Computed values

r2SCAN with spin–orbit coupling predicts that RhSnTe (P2₁/c) (remark: The undoped crystal's own electrons and holes change the coefficient by 10 μV/K or more up to 10¹⁸ per cm³ at 300 K, up to 10¹⁹ at 600 K and up to 10²⁰ at 900 K, and the second set's often at heavier doping and lower temperature too. Those values hang on the gap, and on giving electrons and holes the same relaxation time. r2SCAN usually makes a gap too narrow. HSE06 gives these bands a gap of 0.49 eV) has a undoped Seebeck coefficient with scattering by density of states (300 K) of 89 μV/K, a undoped Seebeck coefficient with scattering by density of states (600 K) of 38 μV/K and a undoped Seebeck coefficient with scattering by density of states (900 K) of 26 μV/K.
r2SCAN with spin–orbit coupling predicts that AgGaHg₂S₄ (I4̄2m) (remark: The undoped crystal's own electrons and holes change the coefficient by 10 μV/K or more up to 10¹⁸ per cm³ at 600 K and up to 10¹⁹ at 900 K, and the second set's often at heavier doping and lower temperature too. Those values, of which some even have their sign reversed, hang on the gap, and on giving electrons and holes the same relaxation time. r2SCAN usually makes a gap too narrow. HSE06 gives these bands a gap of 1.20 eV) has a undoped Seebeck coefficient with scattering by density of states (300 K) of -806 μV/K, a undoped Seebeck coefficient with scattering by density of states (600 K) of -366 μV/K and a undoped Seebeck coefficient with scattering by density of states (900 K) of -223 μV/K.